Calculated properties

NiAl2O4 (Imma)
functional: r²SCAN+U
electron effective mass along the a axis: 1.8 m₀
effective mass of electrons along the crystallographic b axis: 1.9 m₀
m_e* along c: 24 m₀

BaCaBiBr (R-3m)
functional: r²SCAN+rVV10
formation energy relative to the convex hull: 24 meV atom⁻¹
E_coh per atom: 3.77 eV atom⁻¹
crystallographic density D_x: 4.95 g/cm³
heat of formation with spin-orbit effects included: -1.638 eV atom⁻¹

Ba2InPO6 (Fm-3m), +1.5% biaxial strain in the (001) plane
functional: GGA-PBEsol
lowest zone-centre optic mode frequency (negative when imaginary): 123.4 1/cm

Ba3GaGe3 (Imm2)
functional: r²SCAN
remark: metallic, and in good metals electrons carry most of the heat
electronic thermal conductivity from the Wiedemann–Franz law at room temperature: 5.8 W/(m K)
ratio of bulk to shear moduli (K/G): 1.51
longitudinal acoustic velocity: 3.58 km/s
transverse elastic wave velocity v_t: 2.12 km/s
mean acoustic wave velocity: 2.35 km/s
θ_D: 223 K
minimum lattice thermal conductivity κ_min: 0.44 W/(m K)

FeCo2Ni (R3m), (11-20) surface, 7.4 Å film
functional: BLYP
density of states within about 0.2 eV of the Fermi energy: 1.062 states/eV per atom
spin polarization near E_F: -70.16 %
largest on-site spin moment: 2.974 μ_B

La3Al2 (Immm)
functional: r²SCAN
5d-projected local density of states at the Fermi level per eV per lanthanum atom: 0.74
4f-projected local density of states at the Fermi level per eV per lanthanum atom: 0.074
3p-projected local density of states at the Fermi level per eV per aluminum atom: 0.23

ScOBr (scandium oxybromide), neutral scandium antisite on the bromine site in a sheet, 24-atom cell
functional: PBEsol+SOC
net spin magnetisation per cell: 2 μ_B
largest on-site spin moment: 0.689 μ_B
maximum absolute m_orb over all atomic sites: 0.008 μ_B

CaPbF4 (P4/mmm)
functional: optPBE-vdW
computed bandgap: 4.50 eV

CaAuAl(100) surface (Pnma), top layer Ca, then Al
functional: r²SCAN
vacuum work function: 2.66 eV

TiW4Cr (C2/m)
functional: r²SCAN
optical absorption per unit volume of a small spherical particle in water between 400 and 700 nm: 11 μm²/μm³
optical absorption per unit volume of a small spherical particle in water between 700 and 1350 nm: 3.9 μm²/μm³

Mn4CoPd2Ni (I4/mmm)
functional: GGA-PBEsol
total magnetic moment per atom: 2.26 μ_B/atom

wurtzite ZnS (P63mc)
functional: r²SCAN
average linear CTE at 100 K: 2.4 ×10⁻⁶ K⁻¹
average linear CTE at 200 K: 5.9 ×10⁻⁶ K⁻¹
average linear CTE at room temperature: 7.2 ×10⁻⁶ K⁻¹
average linear CTE at 400 K: 7.7 ×10⁻⁶ K⁻¹
average linear CTE at 500 K: 8.0 ×10⁻⁶ K⁻¹
average linear CTE at 700 K: 8.2 ×10⁻⁶ K⁻¹
experiment: linear thermal expansion coefficient 6.2 10⁻⁶/K (wurtzite 2H, 298 K, average coefficient)

CrNi6Zn (P4/mmm)
functional: r²SCAN
V/N: 10.9 Å3/atom

Hf2Al (P63/mmc)
functional: r²SCAN
spectral reflectance R(λ) at 450 nm: 50 %
spectral reflectance R(λ) at 550 nm: 48 %
spectral reflectance R(λ) at 633 nm: 49 %
spectral reflectance R(λ) at 650 nm: 51 %

BaLaRu2O6 (P4/mmm)
functional: r²SCAN
formation enthalpy: -2.23 eV atom⁻¹

BaCaZnSe3 (Cmcm)
functional: r²SCAN+rVV10
formation energy relative to the convex hull: 16 meV atom⁻¹
E_coh per atom: 4.22 eV atom⁻¹
crystallographic density D_x: 4.92 g/cm³